With r2SCAN, we obtain for BaCaGa₄ (P6/mmm) a unit cell volume of 153.7 Å³, a number of formula units Z of 1 and a volume per atom of 25.61 Å³.
With r2SCAN, we obtain for ψ-Au₃In₂ a unit cell volume (Z = 1) of 106.1 Å³.
With r²SCAN+rVV10, we obtain for GdTmH₂Cl₄ (P-6m2) a unit cell volume of 154.3 Å³ and a number of formula units Z of 1.
With r2SCAN, we obtain for Mn₂TeO₆ (P312) a unit cell volume of 99.72 Å³ and a number of atoms in the cell of 9.
Calculations on MgZnO₂ (P4/mmm) with LDA yield a cell volume of 36.95 Å³ and a number of formula units Z of 1.
With PBEsol, we obtain for GeSi₃O₈ (C2/m) a unit cell volume of 197.7 Å³ and a number of formula units Z of 2.
Calculations on RbCd₄P₂As (P4/mmm) with sX-LDA yield a unit cell volume (8 atoms) of 201.8 Å³.
With PET-OMat-S (machine-learned potential), we obtain for Y4Ni3Ga (Pmm2) a unit-cell volume (Z = 1) of 168.3 Å³ and a volume per atom of 21.04 Å³.
With r2SCAN, we obtain for Ba₄La₂RuSbO₁₂ (C2/m) a cell volume of 636.4 Å³, a number of atoms in the cell of 40 and a volume per atom of 15.91 Å³.
With r²SCAN+D4, we obtain for dithionitronium hexafluoroarsenate (C2/m) a cell volume V (20 atoms) of 320.8 Å³ and a volume per atom of 16.04 Å³.
Calculations on silver telluride (Pn-3m) with PBE yield a conventional cell volume (6 atoms) of 226.6 Å³.
Calculations on SrCu₄As₂ (R-3m) with r2SCAN yield a volume of the unit cell (hexagonal axes, Z = 3) of 353.4 Å³ and a volume per atom of 16.83 Å³.